First-principles data

crystal; symmetry; case; theory; remark; highest Γ-point phonon frequency [cm^-1]
Mn₅FeCo₄; P4/mmm, tetragonal; -; SevenNet-l3i5 (machine-learned potential); without LO-TO splitting; 285
hexagonal BaBr₂; P-62m, hexagonal; -; DFT-PBEsol; without LO-TO splitting; 140
L12 CoPt₃; -; applied [110]–[001] shear of +1.2%; PET-OMat-S (machine-learned potential); without LO-TO splitting; 189
ordered Ta₀.₅Nb₂.₅Co; I4/mmm, tetragonal; -; DFT-r2SCAN; without LO-TO splitting; 234
VMo; Fd-3m, cubic; -; PET-OMAD-S (machine-learned potential); without LO-TO splitting; 300
Lu₂Pb₂O₇; Fd-3m, cubic; lattice fixed to that of Lu₂Sn₂O₇; DFT-r2SCAN; without LO-TO splitting; 730
Fe₇Ni₂; P-3m1, trigonal; -; EAM (force field); without LO-TO splitting; 369
Ti₂CuPdAl₂; C2/m, monoclinic; -; DFT-r2SCAN; without LO-TO splitting; 486
CsAg₂ScP₂O₈; P-3m1, trigonal; -; SevenNet-l3i5 (machine-learned potential); without LO-TO splitting; 1083
MnGa2AlS6; C2/c; -; DFT-r2SCAN; without LO-TO splitting; 399
Rh₂ZnAl; Fm-3m, cubic; +1% [001] uniaxial strain; DFT (LDA); without LO-TO splitting; 323
InCrF₆; R-3, rhombohedral; -; r2SCAN+U; without LO-TO splitting; 621
Mg₂SnSiN₄; I-42m, tetragonal; -; PET-OMat-S+D3(BJ) (machine-learned potential); without LO-TO splitting; 780
CsNaPbF₆; P312, trigonal; -; DFT-r2SCAN; without LO-TO splitting; 501
ScTiGeN; P-3m1; -; PET-MAD-S 1.6 (machine-learned potential); without LO-TO splitting; 545
LiBiPd2O4; P4/nmm; -; DFT-r2SCAN; without LO-TO splitting; 585